DFT results

a dielectric-dependent hybrid + SOC gives the SrHfO3/Ba0.5Sr0.5Zr0.75Ti0.25O3 heterojunction on a (001) Ba0.5Sr0.5Zr0.75Ti0.25O3 substrate a valence band offset ΔE_v (positive if lower in Ba0.5Sr0.5Zr0.75Ti0.25O3) of -0.281 eV, a calculated E_g(SrHfO3) of 6.431 eV and a calculated E_g(Ba0.5Sr0.5Zr0.75Ti0.25O3) of 4.444 eV. r2SCAN+rVV10 with HSE06 band edges predicts that the point defect Bi_P in monoclinic As1 Bi2 Ca6 P1 (P2_1/c) (at the chemical potential limit most favorable to the defect) has a formation energy for E_F in the middle of the band gap of 0.91 eV.